CaAgRhH6 (F-43m) by vdW-DF2 → volume of the conventional unit cell 378.0 Å³, number of formula units Z 4, volume per atom 10.50 Å³
Zr2HfS6 (P-3m1) by SevenNet-0 (machine-learned potential) → volume of the conventional unit cell 183.5 Å³, number of atoms in the cell 9
YPt2Zn3 (P6/mmm) by PET-OMat-S (machine-learned potential) → volume of the conventional unit cell 104.9 Å³, number of atoms in the cell 6
CoIr5Cu2Al6 (Pm) by MACE-MPA-0 (machine-learned potential) → volume of the conventional unit cell 196.7 Å³, number of atoms in the cell 14
alpha-CdSO4 (Pmn21) by DFT (PBEsol) → volume of the conventional unit cell (Z = 2) 147.5 Å³
Ti8Si5Ge3 (C2/m) by optB88-vdW → volume of the conventional unit cell 499.7 Å³, number of atoms in the cell 32, volume per atom 15.62 Å³
ScGa(BO3)2 (R-3) by r2SCAN meta-GGA → volume of the conventional unit cell (hexagonal axes) 278.4 Å³, number of formula units Z 3, volume per atom 9.280 Å³
HfMnAu6 (C2/m) by PET-OMat-S (machine-learned potential) → volume of the conventional unit cell 284.7 Å³, number of formula units Z 2
CdWS4 (I4_1/a) by DFT (PBEsol) (remark: doubtful: it relaxed to a cell whose proportions differ from the given one's by over 8%) → volume of the conventional unit cell 606.2 Å³, number of atoms in the cell 24, volume per atom 25.26 Å³
KSc2Hf4B10O2 (P-6m2) by r2SCAN meta-GGA → volume of the conventional unit cell 203.9 Å³, number of atoms in the cell 19
Mg3CdZn4O8 (Pm) by SevenNet-0+D3(BJ) (machine-learned potential) → volume of the conventional unit cell 200.8 Å³, number of formula units Z 1, volume per atom 12.55 Å³
Ta5Ge3C (P6_3/mcm) by DFT (PBEsol) → volume of the conventional unit cell 267.8 Å³, number of formula units Z 2